PbYCuS3 (No. 62); r²SCAN; shear modulus: 31 GPa; Young's modulus: 79 GPa